- Y3Lu2AlO9 in No. 157: LDA (VWN) (remark: doubtful: it includes the strain energy of another functional's geometry) ΔH_mix relative to YLuO3 (P3m1) and YAlO3 (P3m1) -57.62 meV per atom